DFT results

Q: What does r2SCAN+rVV10 give for amorphous Hf51Sr30Zr19 oxide (remark: a learned potential made the glass)?
A: The S_vib at T = 300 K is 2.67 k_B per atom and the energy of zero-point motion is 62.2 meV atom⁻¹.

Task: estimate the r2SCAN result for Cu3Au2Be2 in C2/m.
Answer: E_hull 6 meV atom⁻¹, cohesive energy per atom 3.83 eV per atom, DOS at the Fermi level 0.24 per eV per atom, unrenormalized Sommerfeld coefficient γ_0 3.92 mJ/(mol K²), mass per unit volume 11.74 g cm⁻³ and formation energy E_f calculated with spin–orbit coupling (SOC) -0.113 eV per atom

Q: What does r2SCAN give for La2Ni3IrGe4 in P-4m2, No. 115?
A: The E_hull is 15 meV atom⁻¹, the cohesive energy per atom is 5.19 eV per atom, the DOS at the Fermi level is 0.49 per eV per atom, the unrenormalized Sommerfeld coefficient γ_0 is 11.5 mJ/(mol K²), the mass per unit volume is 8.93 g cm⁻³ and the formation energy E_f calculated with spin–orbit coupling (SOC) is -0.746 eV per atom.

Q: What does r2SCAN give for tantalum arsenide (TaAs) in I41md, No. 109?
A: The isotropically averaged linear thermal expansion coefficient (TEC) at 300 K is 6.074 10⁻⁶/K, the Grüneisen parameter at 300 K is 1.532, the constant-pressure heat capacity (Cp) at 300 K is 46.82 J/(mol K) and the entropy (298.15 K) is 61.06 J/(mol K).

Task: estimate the r2SCAN result for La(CN2)F in Cmcm, No. 63.
Answer: C_V at 50 K 16.0 J/(mol K), C_V at 100 K 46.0 J/(mol K), C_V at 200 K 77.5 J/(mol K), C_V at 298 K 91.0 J/(mol K), C_V at 600 K 108.0 J/(mol K) and C_V at 1000 K 116.5 J/(mol K)

Q: What does r2SCAN give for L10 platinum manganese (MnPt)?
A: The C_V at 50 K is 14.8 J/(mol K), the C_V at 100 K is 33.0 J/(mol K), the C_V at 200 K is 44.4 J/(mol K), the C_V at 298 K is 47.4 J/(mol K), the C_V at 600 K is 49.2 J/(mol K) and the C_V at 1000 K is 49.6 J/(mol K).

Task: estimate the r2SCAN result for ScCu5Zn2 in P4/mmm.
Answer: E_hull 105 meV atom⁻¹, cohesive energy per atom 3.41 eV per atom, DOS at the Fermi level 0.42 per eV per atom, unrenormalized Sommerfeld coefficient γ_0 8.00 mJ/(mol K²) and mass per unit volume 7.72 g cm⁻³

Task: estimate the PBEsol result for ordered RuAl0.75Ga0.25 in Im-3m, No. 229.
Answer: isotropically averaged linear thermal expansion coefficient (TEC) at 300 K 8.328 10⁻⁶/K, Grüneisen parameter at 300 K 1.933, constant-pressure heat capacity (Cp) at 300 K 46.64 J/(mol K) and entropy (298.15 K) 53.66 J/(mol K)

Experimentally, YCu2 (Imma) has a Sommerfeld coefficient of 6.69 mJ/(mol K²) (polycrystal, heat capacity fit).
Task: estimate the PBEsol with the coupling to phonons result for YCu2 in Imma, No. 74.
Answer: Sommerfeld coefficient 5.51 mJ/(mol K²)

Q: What does r2SCAN+U give for Li2MnF5 in C2/c, No. 15?
A: The vibrational entropy S_vib at T = 50 K is 9.6 J/(mol K), the vibrational entropy S_vib at T = 100 K is 40.0 J/(mol K), the vibrational entropy S_vib at T = 200 K is 111.2 J/(mol K), the vibrational entropy S_vib at T = 298 K is 171.2 J/(mol K), the vibrational entropy S_vib at T = 600 K is 296.0 J/(mol K) and the vibrational entropy S_vib at T = 1000 K is 394.4 J/(mol K).

Q: What does r2SCAN give for Pd5GeSi in P4/mmm, No. 123?
A: The E_hull is 54 meV atom⁻¹, the cohesive energy per atom is 4.67 eV per atom, the DOS at the Fermi level is 0.15 per eV per atom, the unrenormalized Sommerfeld coefficient γ_0 is 2.45 mJ/(mol K²) and the mass per unit volume is 10.04 g cm⁻³.

Task: estimate the r2SCAN result for Ba4Nb2O9 in P63/m, No. 176.
Answer: vibrational entropy S_vib at T = 50 K 54 J/(mol K), vibrational entropy S_vib at T = 100 K 142 J/(mol K), vibrational entropy S_vib at T = 200 K 296 J/(mol K), vibrational entropy S_vib at T = 298 K 410 J/(mol K), vibrational entropy S_vib at T = 600 K 645 J/(mol K) and vibrational entropy S_vib at T = 1000 K 830 J/(mol K)

Task: estimate the r2SCAN result for Ta4SnC2P in P-6m2, No. 187.
Answer: E_hull 86 meV atom⁻¹, cohesive energy per atom 7.33 eV per atom, DOS at the Fermi level 0.38 per eV per atom, unrenormalized Sommerfeld coefficient γ_0 7.12 mJ/(mol K²), mass per unit volume 12.77 g cm⁻³ and formation energy E_f calculated with spin–orbit coupling (SOC) -0.613 eV per atom

Task: estimate the r2SCAN result for Ba6In2Sn in Immm, No. 71.
Answer: E_hull 87 meV atom⁻¹, cohesive energy per atom 2.71 eV per atom, DOS at the Fermi level 0.74 per eV per atom, unrenormalized Sommerfeld coefficient γ_0 15.75 mJ/(mol K²), mass per unit volume 4.59 g cm⁻³ and formation energy E_f calculated with spin–orbit coupling (SOC) -0.465 eV per atom

In the lab, Zn2SiO4 (R-3) shows a heat capacity of 29.118 cal/(mol K) (willemite, 298 K).
Task: estimate the r2SCAN result for willemite (zinc silicate) (Zn2SiO4).
Answer: C_V at 50 K 21.0 J/(mol K), C_V at 100 K 53.9 J/(mol K), C_V at 200 K 96.6 J/(mol K), C_V at 298 K 122.5 J/(mol K), C_V at 600 K 156.1 J/(mol K) and C_V at 1000 K 167.3 J/(mol K)

Task: estimate the PBEsol+DMFT result for a (100)-oriented BaNi2Si surface in Pmmn, No. 59 (8.0 Å thick).
Answer: Sommerfeld coefficient γ 9.476 mJ/(mol K²)